Formula	Space group	System	Theory	Remark	Result
SrZrO3 (strontium zirconium oxide)	#62	substitutional lithium impurity at the strontium site	DD-RSH-CAM	-	zero-phonon energy for electron capture at a centre of charge 0 4.84 eV; lattice reorganization energy λ (e⁻ capture, initial q = 0) 1.53 eV; mean phonon energy of the q → q − 1 electron-capture transition with q = 0 53 meV; lower bound on the HR factor for electron capture at charge 0 29.1; classical energy barrier to non-radiative electron capture by the defect in charge state 0 1.79 eV; PL peak position for radiative electron capture by the 0 charge state 3.31 eV
fcc Cu(110) grown on rhombohedral RhF3(10-14)	-	-	r²SCAN+rVV10	-	minimum interfacial distance 2.03 Å; interface dipole -2.73 eV
PuAsN	#63	-	DFT-HSE06	-	calculated E_gap 0.0 eV
Mn6FeZnN2	#123	(001) face	DFT-r2SCAN	-	surface energy σ 1.3 J m-2
YScN2	C2	neutral Sc vacancy (site 3 of 3), 36-atom cell, from the pure elements	DFT-HSE06	doubtful: it includes the strain energy of another functional's geometry	formation energy E_f 10.4 eV
Na2NiRh2Se6	C2/m	-	DFT-r2SCAN	-	m_e* 0.67 m0
SnGe11	#8	substitutional antimony impurity at the tin site, 1/4 substitution	optB88-vdW	doubtful: it includes the strain energy of another functional's geometry	ΔE_sub 0.4 eV
GeP2	Pbam	C on P's site, site 4h at 0.05 0.9 0.5	r²SCAN+rVV10 with HSE06 band edges	-	acceptor level (0/-1) above E_v 0.73 eV; acceptor level (0/-1) below E_c 0.91 eV
Ba2Au4In2Al	#139	-	DFT-r2SCAN	-	imaginary part of the interband dielectric function at 0.5 eV 35; imaginary part of the interband dielectric function at 0.75 eV 45; imaginary part of the interband dielectric function at 1 eV 34; imaginary part of the interband dielectric function at 1.25 eV 23; imaginary part of the interband dielectric function at 1.5 eV 17; imaginary part of the interband dielectric function at 2 eV 9.9
cristobalite-like germanium diselenide	#122	gap: HSE06, wavelength: 589, thickness: 500	r²SCAN+rVV10 with independent particles and HSE06's gap	-	spread of the absorption onset energy E_onset between polarisations 0.22 eV; absorption coefficient at 589 nm 0.00 per μm; theoretical maximum solar cell efficiency for a film 500 nm thick 5.8 %; electronic contribution to the relative permittivity at the independent-particle level 7.14
Ca2BiTaO6	P21/m	-	r²SCAN+SOC	-	valence-band spin splitting 0.00 meV; valence-band spin-splitting coefficient α 0.00 eV Å; conduction-band spin splitting 0.00 meV; conduction band spin splitting parameter α_c 0.00 eV Å
InGa5As4	R3m	-	r²SCAN+SOC	The undoped crystal's own electrons and holes change the coefficient by 10 μV/K or more up to 10²⁰ per cm³ at 300 K, up to 10²⁰ at 600 K and up to 10²⁰ at 900 K, and the second set's often at heavier doping and lower temperature too. Those values, of which some even have their sign reversed, hang on the overlap, and on giving electrons and holes the same relaxation time. r2SCAN can close a real gap. HSE06 gives these bands no gap	S (undoped, τ ∝ 1/DOS, 300 K) -15 μV/K; S (undoped, τ ∝ 1/DOS, 600 K) -27 μV/K; S (undoped, τ ∝ 1/DOS, 900 K) -35 μV/K
CsCeHgBr6	P312	-	r²SCAN+rVV10	-	electron mass m* in the basal (ab) plane 1.0 m0; electron effective mass along [001] 1.2 m0
ZrSe2S	#11	-	r²SCAN+rVV10	-	b-axis hole effective mass 0.20 m0; hole eff. mass (16° from [101]) 2.6 m0; hole eff. mass (14° from [10−1]) 3.8 m0
Tl3Y2PuS6	#12	-	r²SCAN+rVV10	-	zz component of the Y electric-field-gradient tensor in its principal axis system 1.83 ×10²¹ V/m²; yttrium electric field gradient (EFG) asymmetry parameter 0.07
Ta2Mo2C3	#12	(001) face, top layer Mo, then C	DFT-r2SCAN	-	work function Φ 3.9 eV